| Crystal | Theory | Remark | Result |
|---|---|---|---|
| 1L-WS2/1L-MoTe2 | r2SCAN+rVV10 with HSE06 band edges | - | barrier height for electrons going from MoTe2 to WS2 -0.0616 eV |
| 1L-SnSe2/1L-HgI2 | r2SCAN+rVV10 with HSE06 band edges | - | barrier height for electrons going from HgI2 to SnSe2 -1.14 eV |
| 1L-BiOBr/1L-SnSe2 | r2SCAN+rVV10 with HSE06 band edges | - | barrier height for electrons going from SnSe2 to BiOBr 0.202 eV |
| CaI2 on MoSTe | r2SCAN+rVV10 with HSE06 band edges | - | barrier height for electrons going from MoSTe to CaI2 0.804 eV |
| 1L-Bi2Te3/1L-antimonene | r2SCAN+rVV10 with HSE06 band edges | unreliable, as it has next to no gap | barrier height for electrons going from antimonene to Bi2Te3 -1.54 eV |
| 1L-BN/1L-phosphorene | r2SCAN+rVV10 with HSE06 band edges | - | barrier height for electrons going from phosphorene to BN 2.75 eV |
| 1L-CF/1L-CdPSe3 | r2SCAN+rVV10 with HSE06 band edges | - | barrier height for electrons going from CdPSe3 to CF -0.267 eV |
| 1L-BN/1L-WTe2 | r2SCAN+rVV10 with HSE06 band edges | - | barrier height for electrons going from WTe2 to BN 2.48 eV |
| SnSe2 on Mo0.5W0.5Te2 | r2SCAN+rVV10 with HSE06 band edges | unreliable, as it has next to no gap | barrier height for electrons going from Mo0.5W0.5Te2 to SnSe2 -1.08 eV |
| PtSeS on WSeS | r2SCAN+rVV10 with HSE06 band edges | - | barrier height for electrons going from WSeS to PtSeS -0.572 eV |
| 1L-HfS2/1L-Cu2WS4 | r2SCAN+rVV10 with HSE06 band edges | - | barrier height for electrons going from Cu2WS4 to HfS2 -0.981 eV |
| 1L-CaI2/1L-GaGeTe | r2SCAN+rVV10 with HSE06 band edges | - | barrier height for electrons going from GaGeTe to CaI2 1.28 eV |